DFT results

At the hybrid DFT (HSE06) level, BaSnGe3O9 [#188] shows an optical dielectric constant of 2.92, an optical refractive index of 1.71, a double refraction of 0.005, a below-gap reflectance of 0.068 and an electronic part of the polarisability (αel) of 19.9 Å³ per formula unit.
According to PET-OMat-S (machine-learned potential), NbWC2 [#26] ((2+2) SL) has an atomic volume of 11 Å3/atom.
At the TM level, LiPrS2 [#166] shows a net magnetization of 0.5 μ_B/atom.
At the hybrid DFT (HSE06) level, Ru(TeO3)2 [#14] shows a theoretical min. direct gap of 2.09 eV.